Simulation summary

Pt3Sn (111) in contact with CaMoO4 (112) (scheelite structure) by r2SCAN+rVV10 => film–substrate separation 1.60 Å
RbLiSnS2 (C2/m) by r2SCAN+rVV10 => electric field gradient V_zz at Rb -5.29 ×10²¹ V/m², Rb quadrupolar asymmetry parameter η_Q 0.20, modulus of the rubidium nuclear quadrupole coupling e²Qq/h 17.1 MHz, highest NQR transition frequency for Rb 8.60 MHz, electric field gradient V_zz at Li 0.049 ×10²¹ V/m², Li quadrupolar asymmetry parameter η_Q 0.92
LuCuSe2 (P63mc) by DD-r2SCANH with spin-orbit coupling => offset of the lowest direct gap above the band gap computed with DD-r²SCANH 0.47 eV
Cs3KTl2H6 (P-3m1) by r2SCAN+SOC => spin splitting of the valence band 0.00 meV, valence-band linear Rashba/Dresselhaus spin-splitting coefficient 0.00 eV Å, magnitude of the conduction-band spin splitting 0.00 meV, spin-splitting strength α in the conduction band 0.00 eV Å
Hg3Sb2BrCl (P1) by rVV10 => ρ 6.674 g/cm^3, mean distance to the closest neighbouring atom 2.648 Å, lattice parameter along the a axis 4.679 Å, cell length b 6.578 Å, c-axis lattice parameter 8.442 Å, mean Br NN distance 2.632 Å
Zr2N2S (I4/mmm) by DFT-r2SCAN => lowest ω_opt(Γ) (< 0 if imaginary) 11.33 cm^-1
YCuAl (C2/m) by DFT-r2SCAN => λ_e-ph 0.465, electron mean free path (EMFP) at 300 K 4.837 nm
Eu2ThH8 (Immm) by DFT-r2SCAN => average volume per atom 11.3 Å³/atom
ScTaN2 (P63/mmc) by DFT-r2SCAN => shear modulus μ 211 GPa, Young's modulus 511 GPa
WO(PO4) (Pna21), (100) surface, ending in O over P by r2SCAN+U => E − E_VBM of occupied surface states 0.11 eV, mean in-plane tensile surface stress 0.7 N/m
caesium magnesium phosphate (P21/c) by DFT-r2SCAN => conduction-band effective mass at 19° from the normal to the (001) plane 0.45 m₀, electron effective mass in a direction tilted 19 degrees from the a axis 0.46 m₀, electron effective mass along b 0.48 m₀
ZrCrSi (Pnma), (100) facet, terminated by Zr over Cr by DFT-r2SCAN => work function Φ 3.07 eV
CrMoF6 (R-3) by r2SCAN+U shifted to the HSE06 gap => energy at which direct absorption first reaches 1 per micrometre 4.21 eV, theoretical absorption onset energy minus bandgap 1.02 eV, energy at which direct absorption first reaches 10 per micrometre 4.60 eV, optical absorption coefficient for vertical transitions at a wavelength of 589 nm 0.00 per μm, ideal PCE at 0.5 μm absorber thickness (direct transitions only) 0.0 %
C13H13N5O (P-1) by r2SCAN+rVV10 => nearest-neighbour H–N distance 1.02 Å, nearest-neighbour C–H distance 1.08 Å, nearest-neighbour C–N distance 1.32 Å, nearest-neighbour C–O distance 1.35 Å, closest C–C contact distance 1.39 Å
telluronevskite (Bi3TeSe2) by r2SCAN+rVV10 => real relative permittivity (n² − k²) at 633 nm 23, absorptive part ε_2 of the complex permittivity for 633 nm light 29
rutile tin(IV) oxide (P42/mnm), defect pair of In substituting for Sn and Ga substituting for Sn (In_Sn–Ga_Sn) by DFT-HSE06 (remark: the host may rearrange around Ga_Sn–In_Sn(0)) => binding energy for Ga_Sn^{0} + In_Sn^{0} -> (Ga_Sn-In_Sn)^{0} (positive = bound) 0.80 eV
cubic barium zirconium oxide, interstitial Zr (Zr_i) by r2SCAN with HSE06 band edges (remark: further charges may be stable) => number of unpaired electrons in the +4 charge state 0.00, number of unpaired electrons in the +3 charge state 1, number of unpaired electrons in the 0 charge state 2, number of unpaired electrons in the -1 charge state 3, number of unpaired electrons in the -2 charge state 0.00
palladium thiophosphate (P-3m1), at 300 K by r2SCAN+rVV10 => phonon thermal conductivity 2.8 W/m·K, lattice thermal conductivity without isotope scattering 2.8 W/m·K, lattice thermal conductivity including grain-boundary scattering (100 nm grains) 1.9 W/m·K, lattice thermal diffusivity 1.8 mm²/s, constant-volume heat capacity 1.55 MJ/(m³ K), heat-capacity-weighted phonon–phonon linewidth in per cent of frequency 0.82
VCoRhSn (F-43m) by DFT-r2SCAN => largest atom-resolved magnetic moment 1.53 Bohr magnetons, saturation magnetization 0.60 T, absolute spin polarisation at the Fermi level 100 %, E(lowest non-FM order) − E(FM) 41 meV per magnetic atom
Mn5Ru3 (Pmmm) by DFT-r2SCAN => wavelength of the dip in reflectivity 560 nm, minimum reflectance of the dip 50 %
TlIBr4 (C2/c) by r2SCAN+rVV10 => occupation n_6s per Tl atom 1.2, barycentre of the filled part of the Tl 6s band referenced to the valence band edge E_v -6.04 eV, occupation n_6p per Tl atom 1.4, occupation n_5p per I atom 4.8, barycentre of the filled part of the I 5p band referenced to the valence band edge E_v -1.45 eV, occupation n_4p per Br atom 5.2
TiRh2Sn2 (Pmmn) by DFT-r2SCAN (remark: the magnetic order is undecided) => magnetic moment 0.06 Bohr magnetons per atom
Ag (111) contact to MgNb2O6 (100) by r2SCAN+rVV10 with HSE06 band edges (remark: this method failed a lab check: a barrier's change between two metals on one substrate) => n-type Schottky barrier height 2.03 eV, p-type Schottky barrier height 3.16 eV
K2EuNb5O15 (Pbam) by DFT-r2SCAN => Pugh's ratio B/G 1.80, longitudinal wave speed c_L 7.46 km/s, v_t 4.21 km/s, mean acoustic wave velocity 4.68 km/s, Debye characteristic temperature 586 K, theoretical minimum κ_L 1.6 W/m·K
KAc2AlO5 (I4/mcm) by DFT-r2SCAN => hole effective mass m_h* in the (001) plane 0.80 m₀, m_h* (∥ c) 16 m₀
dolomite-type MgSn(BO3)2, Si substituting for B (Si_B) by r2SCAN with HSE06 band edges => ZPL position for hole capture by a center of charge 0 4.46 eV, reorganization energy for hole capture by the q = 0 defect 1.74 eV, vertical emission energy for radiative hole capture by the 0 state 2.73 eV, emission FWHM at 300 K for hole capture in charge state 0 0.86 eV
Ca4MgF10 (I4/m) by DFT-r2SCAN => conduction-band effective mass parallel to the ab plane 0.58 m₀, electron effective mass along the c axis 0.57 m₀
scandium orthoniobate (P21), wavelength: 193 by HSE06 with independent particles => absorption coefficient α at λ = 193 nm from the HSE06 band structure 83.17 per μm, ion-clamped IPA dielectric constant computed on HSE06 bands 4.48, V_d (HSE06 bands) 27.3
HfMn3Rh4 (Im-3m) by DFT-r2SCAN => ε″ (interband, 3 eV) 16, ε″ (interband, 5 eV) 12
Mg2PtGa6 (C2/m) by DFT-r2SCAN => absorption cross section per particle volume (C_abs/V) for a small sphere immersed in water, 400 to 700 nm 9.5 μm²/μm³, absorption cross section per particle volume (C_abs/V) for a small sphere immersed in water, 700 to 1350 nm 2.9 μm²/μm³
KBiHg2F8 (Pmmm) by DFT-r2SCAN => modulus of the bismuth nuclear quadrupole coupling e²Qq/h 160 MHz, highest NQR transition frequency for Bi 26.3 MHz
Ni3B (011) deposited on LiCl (100) by r2SCAN+rVV10 => minimum distance across the interface d_min 2.27 Å, interface dipole 1.10 eV